Simulation summary

Within self-consistent phonons (a learned potential corrected by r2SCAN, on DFT's structure as the potential relaxed it when warm), Ca₂AgN in Cmcm, #63 (temperature: 300) is found to have a lowest static frequency in the superlattice at 300 K by SCPH in a potential corrected to r2SCAN of 18 cm⁻¹, a static frequency of the softest mode that doubles the cell at 300 K by SCPH in a potential corrected to r2SCAN of 18 cm⁻¹, a static frequency of the lowest optical mode at Γ at 300 K by SCPH in a potential corrected to r2SCAN of 52 cm⁻¹, an anharmonicity σ, with zero-point motion, at 300 K by SCPH in a potential corrected to r2SCAN of 0.26, a volume at 300 K by SCPH in a potential corrected to r2SCAN of 20.49 Å³ per atom and a vibrational free energy at 300 K by SCPH in a potential corrected to r2SCAN of -14.2 meV per atom.